First-principles data

When monoclinic tungsten dioxide (No. 14) is calculated with r2SCAN, the volume of the conventional unit cell is 133.4 Å³ and the number of atoms in the cell is 12.

We ran rVV10 on orthorhombic CsTmZnTe3 (No. 63) and found that its volume of the conventional unit cell is 862.8 Å³ and its number of formula units Z is 4.

When β-cristobalite silica (No. 122) is calculated with SG4, the volume of the conventional unit cell is 186.5 Å³, the number of formula units Z is 4 and the volume per atom is 15.54 Å³.

When CsCl-type cesium iodide (No. 221) is calculated with PET-OMAD-S (machine-learned potential), the volume of the conventional unit cell (Z = 1) is 91.25 Å³.

We ran PET-MAD-S 1.6 (machine-learned potential) on rock-salt hafnium nitride (No. 225) and found that its volume of the conventional unit cell (8 atoms) is 92.96 Å³.

We ran r2SCAN on GeBi2Te4 (I-4m2) and found that its volume of the conventional unit cell is 470.5 Å³ and its number of formula units Z is 2.

We ran mBEEF on tetragonal CdSc2ZrO (No. 123) and found that its volume of the conventional unit cell is 88.27 Å³ and its number of formula units Z is 1.

When In3Ga2Sb2As3 (R3m) is calculated with SevenNet-0 (machine-learned potential), the volume of the conventional unit cell (hexagonal axes) is 893.7 Å³ and the number of atoms in the cell is 30.

When trigonal Bi2Te (No. 164) is calculated with r2SCAN+D4, the volume of the conventional unit cell is 415.9 Å³ and the number of formula units Z is 4.

We ran PBEsol on orthorhombic Cu2CdSnTe4 (No. 42) and found that its volume of the conventional unit cell (32 atoms) is 944.7 Å³.

We ran r2SCAN on rhombohedral Ce2Co15Ni2 (No. 166) and found that its volume of the conventional unit cell (hexagonal axes, Z = 3) is 727.9 Å³.

We ran r2SCAN on tetragonal Hf3PtC (No. 123) and found that its volume of the conventional unit cell (5 atoms) is 83.85 Å³.

When rhombohedral MgZnSnSiO6 (No. 146) is calculated with PBE, the volume of the conventional unit cell (hexagonal axes) is 311.1 Å³ and the number of atoms in the cell is 30.

When orthorhombic Pd5In2Al (No. 55) is calculated with r2SCAN, the volume of the conventional unit cell is 254.7 Å³ and the number of formula units Z is 2.

We ran r2SCAN on tetragonal Hf2TiNbGe2 (No. 115) and found that its volume of the conventional unit cell (Z = 1) is 107.4 Å³.

When tetragonal TiSn6O8 (No. 82) is calculated with r2SCAN+rVV10, the volume of the conventional unit cell (30 atoms) is 562.8 Å³ and the volume per atom is 18.76 Å³.